- Ba2CaTeO6 (Fm-3m, no. 225): r²SCANh total spin moment 0.00 μB per formula unit
- Ca8Cr7AsF40 (P-1, no. 2): r²SCAN+U (remark: the magnetic order is undecided) total spin moment 3.00 μB per formula unit
- NbReO4 (I41md, no. 109): r²SCAN total spin moment 0.00 μB per formula unit
- Pb2InPaS6 (P21/c): GGA-PBEsol total spin moment 0.00 μB per formula unit
- CdInSbSe (R3m): HSE06+D3 total spin moment 0.00 μB per formula unit
- Mn3RhIr4 (Cmmm, no. 65): r²SCAN total spin moment 2.52 μB per formula unit
- VCo4Al5 (P4/mmm, no. 123): r²SCAN total spin moment 0.00 μB per formula unit
- LuScAl (P4mm, no. 99): r²SCAN (remark: the magnetic order is undecided) total spin moment 0.00 μB per formula unit
- BaPuO2N (P4/mmm, no. 123): r²SCAN total spin moment 0.00 μB per formula unit
- Y2ZrGeSe6 (Fdd2, no. 43): HSE06+D3 total spin moment 0.00 μB per formula unit
- Sr3Mg3CuHg2 (P-62m): r²SCAN total spin moment 0.00 μB per formula unit
- BaCaRuGaO6 (F-43m, no. 216): GGA-PBEsol (remark: not the ground state) total spin moment 2.94 μB per formula unit